Simulation summary

calcium thioaluminate (CaAl2S4) in #66 by r²SCAN → average on-site IFC (Ca) 48 N/m, average on-site IFC (Al) 214 N/m, average on-site IFC (S) 148 N/m
hexagonal Sb2Te in #164 by r²SCAN+rVV10 → average on-site IFC (Sb) 81 N/m, average on-site IFC (Te) 64 N/m
BaPd2O3 in #141 by r²SCAN → average on-site IFC (Ba) 63 N/m, average on-site IFC (Pd) 356 N/m, average on-site IFC (O) 206 N/m
RuAsP in #31 by r²SCAN → average on-site IFC (Ru) 307 N/m, average on-site IFC (As) 215 N/m, average on-site IFC (P) 231 N/m
MgNiF5 in #14 by r²SCAN+U → average on-site IFC (Mg) 152 N/m, average on-site IFC (Ni) 509 N/m, average on-site IFC (F) 145 N/m
AgCu2F6 in #12 by r²SCAN → average on-site IFC (Ag) 104 N/m, average on-site IFC (Cu) 255 N/m, average on-site IFC (F) 94 N/m
Li5TaO5 in C2/c by r²SCAN → average on-site IFC (Li) 72 N/m, average on-site IFC (Ta) 712 N/m, average on-site IFC (O) 218 N/m
KHg(CN)2I in #63 by r²SCAN+rVV10 → average on-site IFC (K) 24 N/m, average on-site IFC (Hg) 175 N/m, average on-site IFC (C) 731 N/m, average on-site IFC (N) 634 N/m, average on-site IFC (I) 34 N/m
AgMg2WO6 in #1 by r²SCAN → average on-site IFC (Ag) 157 N/m, average on-site IFC (Mg) 149 N/m, average on-site IFC (W) 587 N/m, average on-site IFC (O) 211 N/m
Cr4SnS8 in #216 by r²SCAN → average on-site IFC (Cr) 189 N/m, average on-site IFC (Sn) 208 N/m, average on-site IFC (S) 146 N/m
Gd3CuGeS7 in #173 by r²SCAN → average on-site IFC (Gd) 112 N/m, average on-site IFC (Cu) 109 N/m, average on-site IFC (Ge) 272 N/m, average on-site IFC (S) 131 N/m
MnRhTiSe4 in #8 by r²SCAN → average on-site IFC (Mn) 64 N/m, average on-site IFC (Rh) 146 N/m, average on-site IFC (Ti) 147 N/m, average on-site IFC (Se) 120 N/m
α-BiBr in C2/m by r²SCAN+rVV10 → average on-site IFC (Bi) 96 N/m, average on-site IFC (Br) 47 N/m
Ba3Mn2S6 in #139 by r²SCAN+rVV10 → average on-site IFC (Ba) 66 N/m, average on-site IFC (Mn) 123 N/m, average on-site IFC (S) 77 N/m
zinc tetracyanoborate (ZnB2C8N8) in #164 by r²SCAN+rVV10 → average on-site IFC (Zn) 105 N/m, average on-site IFC (B) 504 N/m, average on-site IFC (C) 846 N/m, average on-site IFC (N) 698 N/m
Hf2Se3S in #31 by r²SCAN+rVV10 → average on-site IFC (Hf) 166 N/m, average on-site IFC (Se) 125 N/m, average on-site IFC (S) 132 N/m
α-sodium aluminum hydride by r²SCAN → average on-site IFC (Na) 29 N/m, average on-site IFC (Al) 263 N/m, average on-site IFC (H) 79 N/m
Sr2AlSbTe5 in Cmc21 by r²SCAN+rVV10 → average on-site IFC (Sr) 51 N/m, average on-site IFC (Al) 127 N/m, average on-site IFC (Sb) 81 N/m, average on-site IFC (Te) 78 N/m
BaLaAlO4 in #19 by r²SCAN → average on-site IFC (Ba) 108 N/m, average on-site IFC (La) 184 N/m, average on-site IFC (Al) 461 N/m, average on-site IFC (O) 180 N/m
CoS2O6F2 in P-3 by r²SCAN+U+rVV10 → average on-site IFC (Co) 180 N/m, average on-site IFC (S) 1303 N/m, average on-site IFC (O) 411 N/m, average on-site IFC (F) 227 N/m
VB2O4 in #15 by r²SCAN+U → average on-site IFC (V) 250 N/m, average on-site IFC (B) 500 N/m, average on-site IFC (O) 394 N/m
VFeP in Pnma by r²SCAN → average on-site IFC (V) 171 N/m, average on-site IFC (Fe) 284 N/m, average on-site IFC (P) 282 N/m
SrSnIrO6 in #163 by r²SCAN → average on-site IFC (Sr) 90 N/m, average on-site IFC (Sn) 388 N/m, average on-site IFC (Ir) 750 N/m, average on-site IFC (O) 216 N/m
niobium pentafluoride (NbF5) in #26 by r²SCAN+rVV10 → average on-site IFC (Nb) 746 N/m, average on-site IFC (F) 172 N/m
cesium ferrate (Cs2FeO4) in #62 by r²SCAN+U → average on-site IFC (Cs) 35 N/m, average on-site IFC (Fe) 792 N/m, average on-site IFC (O) 220 N/m
Ba2MgReN4 in #11 by r²SCAN → average on-site IFC (Ba) 94 N/m, average on-site IFC (Mg) 140 N/m, average on-site IFC (Re) 731 N/m, average on-site IFC (N) 203 N/m
Ca2MnSbO6 in P-1 by r²SCAN+U → average on-site IFC (Ca) 127 N/m, average on-site IFC (Mn) 299 N/m, average on-site IFC (Sb) 583 N/m, average on-site IFC (O) 195 N/m
Ag2CdSnTe2Se2 in #42 by r²SCAN+rVV10 → average on-site IFC (Ag) 53 N/m, average on-site IFC (Cd) 72 N/m, average on-site IFC (Sn) 158 N/m, average on-site IFC (Te) 109 N/m, average on-site IFC (Se) 109 N/m
scheelite-type scandium vanadate in #88 by r²SCAN → average on-site IFC (Sc) 171 N/m, average on-site IFC (V) 670 N/m, average on-site IFC (O) 236 N/m
magnesium sulfide (MgS) in #160 by r²SCAN → average on-site IFC (Mg) 113 N/m, average on-site IFC (S) 126 N/m
Na3GdBr6 in P21/c by r²SCAN+rVV10 → average on-site IFC (Na) 25 N/m, average on-site IFC (Gd) 143 N/m, average on-site IFC (Br) 50 N/m
Ba3MgPt2O9 in #164 by r²SCAN → average on-site IFC (Ba) 105 N/m, average on-site IFC (Mg) 109 N/m, average on-site IFC (Pt) 604 N/m, average on-site IFC (O) 152 N/m